Computed values

| Formula | Symmetry | System | Theory | Remark | Result |
|---|---|---|---|---|---|
| trigonal NaLiNb₂S₄ (sodium lithium niobium sulfide) | P-3m1, trigonal | - | PBEsol | - | ΔE_f -1.38 eV atom⁻¹ |
| Hf2Ti | P63/mmc | - | r2SCAN | - | V/N 20.6 Å^3/atom |
| BaMn2(P2O7)2 | P-1 | Ba 3d5/2 core level | HSE06 | - | core-level binding energy referenced to the VBM 774.01 eV |
| monoclinic YIrO₄ (yttrium iridium oxide) | P2₁/c, monoclinic | - | r2SCAN | - | V/N 11.5 Å^3/atom |
| Pa-3 PtP2(110) on Fd-3m Si(100), fit 4 | - | - | r²SCAN+rVV10 with HSE06 band edges | - | valence band lineup (film measured from the substrate) -0.456 eV; conduction band lineup (film measured from the substrate) 0.186 eV |
| MnCo2 | Fd-3m | - | PBEsol+DMFT | - | maximum PM-phase persistent d-shell moment 3.712 μB; largest instantaneous d-shell magnetic moment 3.840 μB |
| dehydrated dioptase (CuSiO₃) | - | - | r2SCAN | - | number of electrons in occupied 3d states per Cu atom 9.2; Cu 3d-band center vs. VBM (occupied states) -2.00 eV; number of electrons in occupied 3p states per Si atom 0.9; Si 3p-band center vs. VBM (occupied states) -5.30 eV; number of electrons in occupied 2p states per O atom 5.2; O 2p-band center vs. VBM (occupied states) -3.72 eV |
| Cd4BeTe5 | I-4 | electrons | r²SCAN+SOC | - | thermopower at 300 K for a doping level of 1e+18 cm⁻³ -224 μV/K; thermopower at 300 K for a doping level of 1e+19 cm⁻³ -77 μV/K; thermopower at 300 K for a doping level of 1e+20 cm⁻³ -22 μV/K |
| monoclinic CrH₂Br₆ | C2/c, monoclinic | - | r²SCAN+U+rVV10 | - | absolute value of eQV_zz/h at the chromium nucleus 3.11 MHz; highest Cr NQR frequency 1.63 MHz; asymmetry parameter of the electric field gradient at H 0.02 |
| monoclinic Hf₂TiNi₂Pd₂As₄ | Pm, monoclinic | - | r2SCAN | - | Fermi-level density of states g(E_F) in the presence of SOC 0.11 per eV per atom |
| tetragonal MgBe₂ZnS₄ (magnesium beryllium zinc sulfide) | P-42m, tetragonal | +1% biaxial strain in the (001) plane | G0W0+BSE | - | real part of the complex refractive index at 589 nm with excitonic effects 2.329 |
| Sc5Al2Bi2 | Cmce | - | r2SCAN | - | volume-normalised absorption cross-section of a small spherical particle in water over 400–700 nm 16 μm²/μm³; volume-normalised absorption cross-section of a small spherical particle in water over 700–1350 nm 6.7 μm²/μm³ |
| Ag(001) on SnO2-ended BaSnO3(001) (cubic perovskite structure) | - | - | r²SCAN+rVV10 | - | interlayer distance at the interface 2.27 Å |
| tetragonal intermetallic MnCo₂Pt₉ | P4/mmm, tetragonal | - | r2SCAN | - | magnitude of the Mn spin magnetic moment with spin-orbit coupling 4.06 μB; magnitude of the Co spin magnetic moment with spin-orbit coupling 2.29 μB; magnitude of the Pt spin magnetic moment with spin-orbit coupling 0.24 μB; total spin magnetic moment with spin-orbit coupling 10.51 μB per formula unit |
| monoclinic Zn₁₀Ti₁₉O₄₈ (zinc titanium oxide) | P2/m, monoclinic | - | HSE06 | - | V/N 11.5 Å^3/atom |
| amorphous 54SiO₂-25.5B₂O₃-20.4Al₂O₃ (mol%) | - | - | r²SCAN+rVV10 | a learned potential made the glass | specific heat capacity in the harmonic approximation at 100 K 0.288 J g⁻¹ K⁻¹; specific heat capacity in the harmonic approximation at 150 K 0.445 J g⁻¹ K⁻¹; specific heat capacity in the harmonic approximation at 200 K 0.580 J g⁻¹ K⁻¹; specific heat capacity in the harmonic approximation at 250 K 0.696 J g⁻¹ K⁻¹; specific heat capacity in the harmonic approximation at 300 K 0.795 J g⁻¹ K⁻¹; specific heat capacity in the harmonic approximation at 400 K 0.947 J g⁻¹ K⁻¹ |
| Ba4As2Cl | R-3m | - | r²SCAN+rVV10 | - | d_NN(Ba–As) 3.23 Å; d_NN(Ba–Cl) 3.37 Å |
| K3ScCr2Se6 | C2/m | - | r2SCAN | - | 300 K effective density of valence-band states N_V 4.2e+19 per cm³; energy separation to the next valence band of the same spin 0.00 eV; E_VBM − E_VBM(opposite spin) 0.10 eV |
| Zr3Pt3ZnIn2 | Amm2 | - | r2SCAN | - | plasma energy 3.05 eV; RMS Fermi velocity 4.69 ×10⁵ m/s; ρ_0 × λ 27.5 ×10⁻¹⁶ Ω m²; lowest free-carrier plasma energy 1.04 eV; ħω_p (max) 5.00 eV; ρλ along the most favorable axis 11.2 ×10⁻¹⁶ Ω m² |
| trigonal intermetallic ZrPt₃Zn₂ | P-3m1, trigonal | - | r2SCAN | - | reflectance at 450 nm 44 %; reflectance at 550 nm 50 %; reflectance at 633 nm 58 %; reflectance at 650 nm 59 % |
| Ba2AgZn2 | Amm2 | - | r2SCAN | - | elastic stiffness C11 36.4 GPa; elastic stiffness C12 19.4 GPa; elastic stiffness C13 19.5 GPa; elastic stiffness C22 49.2 GPa; elastic stiffness C23 17.9 GPa; elastic stiffness C33 26.5 GPa |
| orthorhombic GaPuO₃ (gallium plutonium oxide) | Pnma, orthorhombic | - | r²SCAN+U | - | magnitude of the Pu spin magnetic moment with spin-orbit coupling 4.30 μB; total spin magnetic moment with spin-orbit coupling 4.86 μB per formula unit |
| monoclinic SrMg₂Ga₂N₄ (strontium magnesium gallium nitride) | Cm, monoclinic | at 600 K | r2SCAN | - | frequency at 50% cumulative lattice thermal conductivity for 100 nm grains 98 1/cm; frequency at 90% cumulative lattice thermal conductivity for 100 nm grains 315 1/cm |
| hexagonal NbVB₄ (niobium vanadium boride) | P6/mmm, hexagonal | - | r2SCAN | metallic, and in good metals electrons carry most of the heat | Pugh's ratio B/G 1.26; longitudinal acoustic velocity 9.98 km s⁻¹; transverse elastic wave velocity v_t 6.20 km s⁻¹; v_m 6.83 km s⁻¹; Θ_D 997 K; minimum lattice thermal conductivity 3.0 W m-1 K-1 |